crystal & symmetry & system & method & remark & surface electron affinity [eV] & experiment \\
\hline
Ge (germanium) & P43212, #96 & (101) slab, Ge-terminated, with 2 Ge beneath, from the bulk band edges & r2SCAN & - & 4.7 & Ge (cubic, Fd-3m): surface electron affinity = 4.13 eV \\
(010) PbCd2ZnSe4 surface & Cm, #8 & film thickness 8.5 Å & r2SCAN & - & 3.7 & - \\
(01-12) Ba3SrTa2O9 surface & P-3m1, #164 & terminated by half a layer of O, with Ta beneath, from the bulk band edges & r2SCAN & - & 1.5 & - \\
(102) ScMnAsO surface & P4/nmm, #129 & MnO-terminated, with As beneath, from the bulk band edges & HSE06 & - & 3.8 & - \\
LiNO3 (lithium nitrate) & R-3c, #167 & (10-11) slab, terminated by half a layer of LiO2, with NO beneath, from the bulk band edges & r2SCAN & - & 3.7 & - \\
PbCdSnTe3 & Imm2 & (010) surface, 6.3 Å film & LDA & - & 4.4 & - \\
(110) In2GaAlSe6 surface & C2/c, #15 & film thickness 8.7 Å & r2SCAN & - & 4.4 & - \\
(101) DyAsTe surface & Pnma, #62 & DyTe-terminated, with Te beneath, from the bulk band edges & r2SCAN & 4f levels left out & 3.9 & - \\
(010) Ge2Bi2Se5 surface & Cm, #8 & film thickness 11.5 Å & r2SCAN+rVV10 & - & 3.8 & - \\
Ag2CdSiTe2Se2 & C2 & (110) surface, ending in half a plane of Cd over Te, from the bulk band edges & HSE06 & - & 4.2 & - \\
(11-20) Pb2CdSeTe2 surface & P3m1, #156 & film thickness 8.7 Å & HISS & - & 3.7 & - \\
(100) melilite-type Be2Nd2SiO7 surface & - & film thickness 3.7 Å & HSE06 & - & 1.6 & - \\